Compound & Space group & System & Method & Zero phonon line (hole capture at charge 0) [eV] & Relaxation energy (hole capture at charge 0) [eV] & Mean phonon energy (hole capture at charge 0) [meV] & Lower bound on the Huang Rhys factor (hole capture at charge 0) & Classical barrier to nonradiative capture (hole capture at charge 0) [eV] & Emission peak if radiative (hole capture at charge 0) [eV] \\
\hline
AlTaO4 & C2/m & F on O's site, site 4i at 0.14 0 0.03 & r2SCAN with HSE06 band edges & 4.82 & 0.66 & 98 & 6.7 & 6.55 & 4.16 \\